{"compound": "rhombohedral TiTa4", "space_group": "#166", "method": "MACE-MPA-0 (machine-learned potential)", "volume of the conventional unit cell (hexagonal axes, 15 atoms) [Å³]": 269.7}
{"compound": "Sc4Pt3Ga", "space_group": "R-3m", "method": "PET-OMat-S (machine-learned potential)", "volume of the conventional unit cell (hexagonal axes, 24 atoms) [Å³]": 439.8, "volume per atom [Å³]": 18.33}
{"compound": "hexagonal Mg2In", "space_group": "#189", "method": "PBEsol", "volume of the conventional unit cell (Z = 3) [Å³]": 203.6}
{"compound": "orthorhombic Ca2Pt2Sn", "space_group": "#71", "method": "PBEsol", "volume of the conventional unit cell [Å³]": 220.9, "number of atoms in the cell": 10, "volume per atom [Å³]": 22.09}
{"compound": "tetragonal Sr2TiZrO6", "space_group": "#123", "method": "MACE-MPA-0 (machine-learned potential)", "volume of the conventional unit cell [Å³]": 135.8, "number of formula units Z": 1}
{"compound": "rhombohedral InGaCdO4", "space_group": "#160", "method": "PBE+D3(BJ)", "volume of the conventional unit cell (hexagonal axes, 21 atoms) [Å³]": 277.3}
{"compound": "cubic CoPt", "space_group": "#221", "method": "PBE", "volume of the conventional unit cell (Z = 1) [Å³]": 27.45}
{"compound": "monoclinic VBrF2", "space_group": "#12", "method": "r²SCAN+U+rVV10", "volume of the conventional unit cell (Z = 4) [Å³]": 288.0}
{"compound": "BeVS3", "space_group": "C2221", "method": "r²SCAN+rVV10", "volume of the conventional unit cell [Å³]": 375.2, "number of atoms in the cell": 20, "volume per atom [Å³]": 18.76}
{"compound": "orthorhombic BSe", "space_group": "#42", "method": "r²SCAN+D3(BJ)", "volume of the conventional unit cell (16 atoms) [Å³]": 262.6}
{"compound": "hexagonal WMoTe4", "space_group": "#187", "method": "rev-vdW-DF2", "volume of the conventional unit cell [Å³]": 152.5, "number of formula units Z": 1, "volume per atom [Å³]": 25.41}
{"compound": "tetragonal Fr2NaLiSe2", "space_group": "#115", "method": "PET-MAD-S 1.6 (machine-learned potential)", "volume of the conventional unit cell [Å³]": 196.6, "number of formula units Z": 1}
{"compound": "monoclinic KCaBO3", "space_group": "#15", "method": "r2SCAN", "volume of the conventional unit cell [Å³]": 321.8, "number of atoms in the cell": 24}
{"compound": "Au4InGe", "space_group": "P-6m2", "method": "PET-OMat-S (machine-learned potential)", "volume of the conventional unit cell [Å³]": 115.2, "number of atoms in the cell": 6}
{"compound": "Sr2ZnSb2", "space_group": "Cmc21", "method": "MACE-MPA-0 (machine-learned potential)", "volume of the conventional unit cell [Å³]": 651.8, "number of atoms in the cell": 20, "volume per atom [Å³]": 32.59}
{"compound": "Heusler Co2TiSi", "method": "r2SCAN", "volume of the conventional unit cell (Z = 4) [Å³]": 186.6}